Calculated properties

formula, symmetry, case, experiment, method, remark, result
Y8C3OSe3, R-3m, -, -, r²SCAN, -, n(Y 4d) per atom summed over filled states 1.8; occupied Y 4d band centre relative to E_F -2.85 eV; n(C 2p) per atom summed over filled states 3.4; occupied C 2p band centre relative to E_F -2.18 eV; n(O 2p) per atom summed over filled states 5.0; occupied O 2p band centre relative to E_F -5.47 eV
ordered In0.75Al0.25P, #215, -, -, derived from G₀W₀@HSE06, -, one-shot GW bandgap correction ΔE_g on top of HSE06 0.24 eV
TiHfZrTaSe8, #8, at 1 GPa, -, r2SCAN+D3(BJ), -, unit-cell parameter a 13.67 angstrom; unit cell dimension b 3.616 angstrom; cell length c 12.57 angstrom; density ρ 6.819 g/cm^3; average nearest-neighbor distance 2.587 angstrom; min. Hf–1NN distance 2.603 angstrom
C3H5N5O3Zn, Cc, -, -, r2SCAN+rVV10, -, energy above hull (E_hull) 60 meV/atom; cohesion energy 4.65 eV atom⁻¹; density ρ 2.33 g/cm^3
MgGeTeO6, #163, Li_{Mg} center, -, r2SCAN with HSE06 band edges, further charges may be stable, number of unpaired electrons in the 0 charge state 1; number of unpaired electrons in the -1 charge state 0.00
TlLuTe2, #166, -, "density 7.73 g/cm³ (α-NaFeO2 type, X-ray density)", r2SCAN+rVV10, -, energy above hull (E_hull) 0.0 meV/atom; cohesion energy 4.14 eV atom⁻¹; density ρ 7.99 g/cm^3; ΔE_f with SOC -1.113 eV atom⁻¹
Fe5Ga3, #65, -, -, r2SCAN+rVV10, -, density ρ 8.07 g/cm^3; decomposition energy ΔE_d (compound minus competing phases) 27 meV/atom; cohesion energy 4.32 eV atom⁻¹; N(E_F) 0.37 per eV per atom
Ba3SnO(110) [Pm-3m] deposited on Bi4Ge3O12(110) [I-43d], -, -, -, r2SCAN+rVV10, -, shortest nearest-neighbour distance across the interface 2.48 angstrom; interface dipole -2.61 eV
amorphous InGaZnO4, -, "O vacancy, mean over sites", -, HSE, this method failed its lab check; a learned potential made the glass; only 2 of 12 sites gave a value, charge-state transition level (0/2-) referenced to the VBM 3.54 eV; charge-state transition level (0/2-) under the CBM -0.80 eV
wurtzite ZnO, P63mc, Si on Zn's site next to Si on Zn's site, -, HSE, Si_Zn–Si_Zn(+4) may not be converged, "pair binding energy (Fermi level at the valence band maximum, positive means attraction) -2.23 eV; pair binding energy (Fermi level in the middle of the gap, positive means attraction) -2.23 eV; pair binding energy (Fermi level at the conduction band minimum, positive means attraction) -2.23 eV; pair binding energy (neutral defects, positive means attraction) -2.23 eV"
ZnSnSbAs, #160, at 600 K, -, r2SCAN+rVV10, -, κ_lat (a axis) 5.8 W m⁻¹ K⁻¹; b-direction phonon thermal conductivity k_ph 5.8 W m⁻¹ K⁻¹; c-axis lattice thermal conductivity 2.8 W m⁻¹ K⁻¹
K3Sc3TiS8, R-3m, -, -, r2SCAN + spin-orbit coupling, -, energy separation of the spin-split valence bands 0.00 meV; linear-in-k valence-band spin-splitting parameter 0.00 eV Å; spin-orbit-induced spin splitting in the conduction band 0.00 meV; k-linear conduction-band spin-splitting coefficient 0.00 eV Å
RaHf(BO3)2, #167, -, -, r²SCAN, -, theoretical smallest direct gap 5.01 eV; theoretical band gap with SOC 5.00 eV
monolayer WS2 in contact with Sb(0001), -, -, -, r2SCAN+rVV10, -, unrelaxed work of adhesion 0.254 J m⁻²; out-of-plane spacing between the 2D layer and the electrode 3.45 angstrom; work function Φ of the contact 4.21 eV; VL shift on addition of the two-dimensional layer -0.00230 eV
ordered V5In0.5Ga0.5, #12, +1% biaxial strain in the (100) plane, -, r²SCAN, -, unit-cell parameter a 8.694 angstrom; unit cell dimension b 6.257 angstrom; cell length c 6.624 angstrom; density ρ 6.806 g/cm^3; average nearest-neighbor distance 2.523 angstrom; min. Ga–1NN distance 2.678 angstrom
Ca2OTe, #129, -, -, r²SCAN, -, first moment of the normalized calcium partial phonon density of states 191 cm⁻¹; first moment of the normalized oxygen partial phonon density of states 348 cm⁻¹; first moment of the normalized tellurium partial phonon density of states 92 cm⁻¹